Calculated properties

Calculations on BaRhIrB2 (I-4m2) with r²SCAN yield a nearest-neighbour Ir–B distance of 2.11 Å, a nearest-neighbour Rh–B distance of 2.11 Å and a nearest-neighbour Ba–Rh distance of 3.47 Å.

Calculations on Ba2InGaO5 (Imma) (at 300 K) with r²SCAN yield a κL ∥ a (within one 100 nm grain) of 2.2 W/m·K, a κL along b in a single 100 nm grain of 1.1 W/m·K and a c-axis κph within one 100 nm crystallite of 1.5 W/m·K.

Calculations on a-Ga20Se16Si34Te30 with r2SCAN+rVV10 (remark: a learned potential made the glass) yield a density d of 4.34 g cm⁻³.

Calculations on Cs2CaSnO4 (P2/m) with r²SCAN yield an average distance from the Cs site to its 6 nearest neighbors of 3.043 Å.

With r²SCAN, we obtain for Ca3Pd3TlPb2 (Amm2) an imaginary part of the interband dielectric function at 3 eV of 7.5 and an imaginary part of the interband dielectric function at 5 eV of 5.0.

With r2SCAN+rVV10, we obtain for a film of hexagonal MoS2 (0001) on rhombohedral NaScO2 (0001) a W_sep of 0.410 J/m², a minimum interfacial distance of 3.03 Å and an interface dipole potential step ΔV of 2.43 eV.

With r2SCAN+U, we obtain for KBaPuBr6 (P42nm) an energy above the convex hull of 55 meV/atom and a ρ_calc of 3.96 g cm⁻³.

Calculations on Eu4OBr6 (P63mc) (temp. 300 K) with r2SCAN+rVV10 yield a 50% thermal conductivity accumulation frequency of 25 1/cm and a 90% thermal conductivity accumulation frequency of 94 1/cm.